Computed values

Task: estimate the r²SCAN result for Ga₄La [Imma, No. 74].
Answer: free-carrier plasma frequency 4.64 eV, RMS Fermi velocity 6.56 ×10⁵ m/s, ρ0 × λ 16.2 ×10⁻¹⁶ Ω m², minimum plasma frequency 4.18 eV, ωp,max 5.32 eV and resistivity–mean free path product along the best axis 13.3 ×10⁻¹⁶ Ω m²

Task: estimate the r²SCAN result for Zr₃CSb [Cmcm, No. 63].
Answer: free-carrier plasma frequency 3.10 eV, RMS Fermi velocity 3.94 ×10⁵ m/s, ρ0 × λ 21.7 ×10⁻¹⁶ Ω m², minimum plasma frequency 2.23 eV, ωp,max 4.03 eV and resistivity–mean free path product along the best axis 13.4 ×10⁻¹⁶ Ω m²

Q: What does r²SCAN give for Zr2CuAl5 [Pbam]?
A: The free-carrier plasma frequency is 4.82 eV, the RMS Fermi velocity is 7.80 ×10⁵ m/s, the ρ0 × λ is 17.2 ×10⁻¹⁶ Ω m², the minimum plasma frequency is 4.78 eV, the ωp,max is 4.86 eV and the resistivity–mean free path product along the best axis is 15.9 ×10⁻¹⁶ Ω m².

Task: estimate the r²SCAN result for Hf3CrAl3Ge2 [P-62m].
Answer: free-carrier plasma frequency 2.28 eV, RMS Fermi velocity 2.11 ×10⁵ m/s, ρ0 × λ 23.6 ×10⁻¹⁶ Ω m², minimum plasma frequency 2.23 eV, ωp,max 2.38 eV and resistivity–mean free path product along the best axis 19.7 ×10⁻¹⁶ Ω m²

Q: What does r²SCAN give for Sr2RhZn3Ge4 [P-4m2]?
A: The free-carrier plasma frequency is 5.12 eV, the RMS Fermi velocity is 6.80 ×10⁵ m/s, the ρ0 × λ is 13.9 ×10⁻¹⁶ Ω m², the minimum plasma frequency is 3.08 eV, the ωp,max is 5.89 eV and the resistivity–mean free path product along the best axis is 10.9 ×10⁻¹⁶ Ω m².

Q: What does r²SCAN give for GaPt₂Si [Pmmn, No. 59]?
A: The free-carrier plasma frequency is 7.16 eV, the RMS Fermi velocity is 9.85 ×10⁵ m/s, the ρ0 × λ is 9.80 ×10⁻¹⁶ Ω m², the minimum plasma frequency is 5.75 eV, the ωp,max is 8.13 eV and the resistivity–mean free path product along the best axis is 7.49 ×10⁻¹⁶ Ω m².

Q: What does r²SCAN give for BaPd2SnAs [P4/nmm]?
A: The free-carrier plasma frequency is 4.47 eV, the RMS Fermi velocity is 5.67 ×10⁵ m/s, the ρ0 × λ is 14.6 ×10⁻¹⁶ Ω m², the minimum plasma frequency is 3.42 eV, the ωp,max is 4.92 eV and the resistivity–mean free path product along the best axis is 12.4 ×10⁻¹⁶ Ω m².

Q: What does r²SCAN give for CaPtP2 [P2/m]?
A: The free-carrier plasma frequency is 2.15 eV, the RMS Fermi velocity is 6.52 ×10⁵ m/s, the ρ0 × λ is 73.2 ×10⁻¹⁶ Ω m², the minimum plasma frequency is 1.39 eV, the ωp,max is 2.47 eV and the resistivity–mean free path product along the best axis is 57.3 ×10⁻¹⁶ Ω m².

Task: estimate the r²SCAN result for CaMgAu2Al [I-4m2].
Answer: free-carrier plasma frequency 5.83 eV, RMS Fermi velocity 7.52 ×10⁵ m/s, ρ0 × λ 11.7 ×10⁻¹⁶ Ω m², minimum plasma frequency 5.30 eV, ωp,max 6.08 eV and resistivity–mean free path product along the best axis 10.3 ×10⁻¹⁶ Ω m²

Q: What does r²SCAN give for Pt₈La₂As [Amm2, No. 38]?
A: The free-carrier plasma frequency is 3.26 eV, the RMS Fermi velocity is 4.37 ×10⁵ m/s, the ρ0 × λ is 21.4 ×10⁻¹⁶ Ω m², the minimum plasma frequency is 2.67 eV, the ωp,max is 3.78 eV and the resistivity–mean free path product along the best axis is 16.3 ×10⁻¹⁶ Ω m².

Task: estimate the r²SCAN result for Cr3C2 [Pnma].
Answer: free-carrier plasma frequency 2.36 eV, RMS Fermi velocity 2.27 ×10⁵ m/s, ρ0 × λ 20.4 ×10⁻¹⁶ Ω m², minimum plasma frequency 1.01 eV, ωp,max 3.72 eV and resistivity–mean free path product along the best axis 8.31 ×10⁻¹⁶ Ω m²

Task: estimate the r²SCAN result for Ni₂CeB₂C [I4/mmm, No. 139].
Answer: free-carrier plasma frequency 4.23 eV, RMS Fermi velocity 3.44 ×10⁵ m/s, ρ0 × λ 10.1 ×10⁻¹⁶ Ω m², minimum plasma frequency 3.96 eV, ωp,max 4.35 eV and resistivity–mean free path product along the best axis 9.44 ×10⁻¹⁶ Ω m²

Task: estimate the r²SCAN result for Pt₅La₃ [C2/m, No. 12].
Answer: free-carrier plasma frequency 2.19 eV, RMS Fermi velocity 3.27 ×10⁵ m/s, ρ0 × λ 35.8 ×10⁻¹⁶ Ω m², minimum plasma frequency 1.95 eV, ωp,max 2.57 eV and resistivity–mean free path product along the best axis 27.5 ×10⁻¹⁶ Ω m²

Q: What does r²SCAN give for Ag₂Cu₅ [C2/m, No. 12]?
A: The free-carrier plasma frequency is 8.15 eV, the RMS Fermi velocity is 10.9 ×10⁵ m/s, the ρ0 × λ is 8.27 ×10⁻¹⁶ Ω m², the minimum plasma frequency is 7.95 eV, the ωp,max is 8.24 eV and the resistivity–mean free path product along the best axis is 7.80 ×10⁻¹⁶ Ω m².

Q: What does r²SCAN give for TaRuAu [I4mm]?
A: The free-carrier plasma frequency is 0.99 eV, the RMS Fermi velocity is 2.60 ×10⁵ m/s, the ρ0 × λ is 152 ×10⁻¹⁶ Ω m², the minimum plasma frequency is 0.94 eV, the ωp,max is 1.09 eV and the resistivity–mean free path product along the best axis is 143 ×10⁻¹⁶ Ω m².

Task: estimate the r²SCAN result for Zn₅Ag₄Sc₂ [Fmmm, No. 69].
Answer: free-carrier plasma frequency 3.93 eV, RMS Fermi velocity 4.30 ×10⁵ m/s, ρ0 × λ 15.2 ×10⁻¹⁶ Ω m², minimum plasma frequency 3.42 eV, ωp,max 4.38 eV and resistivity–mean free path product along the best axis 13.2 ×10⁻¹⁶ Ω m²